DFT results

Task: estimate the r2SCAN result for the Ga-vacancy pair (Ga_Sn–Vac_O) in rutile SnO2.
Answer: E_rel (lowest found at r = 3.61 Å, q = +1, zero at the nearest pair) 0.80 eV, E_rel (lowest found at r = 3.81 Å, q = +1, zero at the nearest pair) 0.90 eV, E_rel (lowest found at r = 4.26 Å, q = +1, zero at the nearest pair) 0.82 eV, E_rel (lowest found at r = 4.67 Å, q = +1, zero at the nearest pair) 0.73 eV and E_rel (lowest found at r = 4.83 Å, q = +1, zero at the nearest pair) 0.82 eV

Q: What does r²SCAN+rVV10 give for PdInTiTe3 (P2_1/m, monoclinic)?
A: The ε1 at 633 nm is 8.0 and the imaginary permittivity ε″ at 633 nm is 19.

Task: estimate the PBEsol result for CdSe (R3m) (-1% uniaxial strain along [1-100]).
Answer: lowest zone-center optical phonon frequency (negative if imaginary) 23.79 cm⁻¹

Q: What does LDA give for ordered Ga0.2Al0.8N (I4/m, tetragonal) (remark: doubtful: it includes the strain energy of another functional's geometry)?
A: The ΔHf is -1.32 eV/atom.

Task: estimate the r²SCAN shifted to the HSE06 gap result for Na3GaCr2S6 (C2/m).
Answer: index of refraction at 589 nm for light polarized perpendicular to the ab-plane 2.50, index of refraction at 35° to the a-axis for a wavelength of 589 nm 2.85 and 589 nm refractive index along an indicatrix axis inclined at 35° to b 2.86

Task: estimate the r2SCAN result for RhZn2Ga (P6_3/mmc, hexagonal).
Answer: lattice parameter along the a axis 4.184 Å, length of lattice vector c 7.972 Å, ρ 8.337 g/cm³, mean nearest-neighbour (NN) spacing 2.505 Å and shortest interatomic distance 2.416 Å

Task: estimate the r²SCAN+D3(BJ) result for TiS2 (Pa-3, cubic).
Answer: ΔHf -1.27 eV/atom
When TiS2 (hexagonal, P-3m1) is measured, the formation enthalpy is -407.1 kJ/mol (298 K).

Q: What does r2SCAN give for GeV4Se4S4 (F-43m, cubic)?
A: The density of states at the Fermi energy is 0.39 per eV per atom.

Q: What does r²SCAN with HSE06 band edges give for Ni on Cu's site in monoclinic Cu2SiS3 (Cc) (site 4a at 0 0.25 0.5)?
A: The luminescence band width at 300 K for capture of a hole by the defect with charge -1 is 0.25 eV.

Task: estimate the r²SCAN+rVV10 result for C10H14Br2Ru (P-1, triclinic).
Answer: hole mass along an axis tilted 13° from [110] 11 m_e, hole mass along an axis tilted 15° from [1−11] 23 m_e and hole mass along an axis tilted 7° from [1−1−1] 34 m_e

Task: estimate the r2SCAN result for BaMn2Al9 (P6/mmm).
Answer: d ln μ/d ln V of the magnetic moment μ 1.45 and hydrostatic bulk modulus 72.7 GPa

Task: estimate the r2SCAN result for PtSbS (P2_13, cubic).
Answer: maximum phonon energy 36 meV

Q: What does HISS give for the (100) face of InAl2N3 (Imm2, orthorhombic) (9.6 Å thick layer)?
A: The calculated minimum direct band gap is 3.444 eV.

Task: estimate the PBEsol result for V4AuCuC2 (P-6m2, hexagonal).
Answer: elastic stiffness constant C33 309.8 GPa, elastic stiffness constant C44 69.10 GPa, Poisson's ratio (Hill) 0.310, aggregate compressional wave velocity VP 6.053 km s⁻¹, transverse sound velocity vt of the polycrystalline aggregate 3.174 km s⁻¹ and elastic Debye temperature θD 466.5 K

Task: estimate the r2SCAN result for Ge3Si2C (I-4m2, tetragonal) (under biaxial strain of -1% in the (001) plane).
Answer: lattice strain Δd/d0 of the (001) planes 0.694 %

Q: What does r²SCAN+DMFT at 600 K with a fixed double counting, paramagnetic give for Fe3Pt (Pm-3n, cubic) (double counting: fixed, bands: r2scan, kelvin: 600)?
A: The calculated paramagnetic-phase band gap from dynamical mean-field theory is 0.0 eV, the largest long-time local moment (z component, paramagnetic DMFT) is 2.22 μB and the max. local √⟨m_z²⟩ (DMFT) is 2.60 μB.

Task: estimate the optB88-vdW result for Ba2HFI2 (P-4m2, tetragonal) (remark: doubtful).
Answer: orientationally averaged effective hole mass (harmonic average) 2.056 m_e

Q: What does r2SCAN give for HfRhIr2 (P4/mmm, tetragonal) (remark: metallic, and in good metals electrons carry most of the heat)?
A: The ratio of bulk modulus to shear modulus is 1.81, the longitudinal sound velocity is 5.17 km s⁻¹, the shear sound velocity is 2.92 km s⁻¹, the Debye-averaged speed of sound is 3.24 km s⁻¹, the Debye temperature is 390 K and the minimum lattice thermal conductivity is 1.0 W m⁻¹ K⁻¹.

Q: What does PET-OMat-S (machine-learned potential) give for Sr2MgBiP (Cmc2_1, orthorhombic)?
A: The Hill shear modulus is 22.63 GPa, the E_Hill is 55.78 GPa, the highest Gamma-point phonon wavenumber of the calculated cell is 264.0 cm⁻¹, the mixing enthalpy with respect to Cmc21 Sr2MgBi2 and Cmc21 Sr2MgP2 is 11.85 meV per atom, the Poisson's ratio (Hill) is 0.232 and the aggregate compressional wave velocity VP is 3.743 km s⁻¹.

Task: estimate the r2SCAN result for TaVSb4 (Cm, monoclinic).
Answer: V NQCC (absolute value) 4.78 MHz and highest ν_NQR(V) 1.01 MHz

Task: estimate the r2SCAN result for HfFe6Ga6 (Immm, orthorhombic).
Answer: ρλ product along the least favorable axis 25.2 ×10⁻¹⁶ Ω m² and transport spin polarization Pt 54 %

Task: estimate the r²SCAN + spin-orbit coupling result for electrons in GaSe (P-6m2, hexagonal).
Answer: Seebeck coefficient at 600 K and a carrier concentration of 1e+18 cm⁻³ -617 μV/K, Seebeck coefficient at 600 K and a carrier concentration of 1e+19 cm⁻³ -421 μV/K, Seebeck coefficient at 600 K and a carrier concentration of 1e+20 cm⁻³ -237 μV/K and Seebeck coefficient at 600 K and a carrier concentration of 1e+21 cm⁻³ -88 μV/K

Task: estimate the r2SCAN result for Sr3Pd2O6 (C2/c, monoclinic).
Answer: hole mass along an axis tilted 2° from [101] 4.0 m_e, hole mass along an axis tilted 21° from [10−1] 14 m_e and b-axis hole effective mass 15 m_e

Q: What does r2SCAN give for Li3AuGa2 (I4_1/amd, tetragonal)?
A: The density of states at the Fermi level with spin-orbit coupling is 0.24 per eV per atom.

Q: What does r2SCAN give for ordered YSe0.75S0.25 (Cmmm, orthorhombic)?
A: The density of states at the Fermi energy is 0.37 per eV per atom.

Task: estimate the derived from r²SCAN and from the RPA on formation and cohesion (on r²SCAN's orbitals) result for Ca2Ga7Ge (P-4m2, tetragonal).
Answer: shift in formation energy E_f on going from DFT to RPA 0.05 eV/atom

Q: What does r2SCAN give for Nb3GaC (Cmcm)?
A: The resistivity temperature coefficient α at 300 K is 0.39 % per K, the ρ(77 K) is 6.2 μΩ·cm, the electrical resistivity ρ at 300 K of a 8 nm wire oriented along the most favourable of the three axes is 51 μΩ·cm, the current-weighted average electron MFP ⟨ℓ⟩ at 300 K is 4.2 nm, the transport relaxation time τtr (Drude model, 300 K) is 9.0 fs and the electron thermal conductivity ke at 300 K (WF law) is 15 W m⁻¹ K⁻¹.

Task: estimate the r²SCAN with HSE06 band edges result for a Ca vacancy defect in K2Ca6Si4O15 (P2/c, monoclinic) (Wyck. 2e, frac. coords 0 0.7 0.25, defect's lowest-energy growth limit) (remark: further charges may be stable).
Answer: defect formation energy E^f for a mid-gap Fermi level -0.33 eV

Task: estimate the HSE06 result for Cu2Au3In (Cmmm, orthorhombic).
Answer: calculated energy gap 0.00 eV

Q: What does r2SCAN give for BaSr2Pt (Cc, monoclinic)?
A: The plasma energy ħω_p is 1.79 eV, the vF,rms is 2.79 ×10⁵ m/s, the electrical resistivity times electron MFP is 46.5 ×10⁻¹⁶ Ω m², the min. plasma freq. is 1.60 eV, the ħω_p (max) is 1.97 eV and the ρλ product along the best axis is 40.5 ×10⁻¹⁶ Ω m².

Task: estimate the r2SCAN result for Cs2SrV2O7 (C2/c, monoclinic).
Answer: V–O nearest-neighbor distance 1.68 Å, Sr–O nearest-neighbor distance 2.50 Å and Cs–O nearest-neighbor distance 3.03 Å

Q: What does r²SCAN+U give for Sc2AlMoO6 (R3)?
A: The shear modulus is 90.4 GPa, the Young's modulus is 236 GPa, the Poisson's ratio ν is 0.31, the ρ is 4.72 g/cm³, the hydrostatic bulk modulus is 202 GPa and the elastic anisotropy (universal index) is 0.32.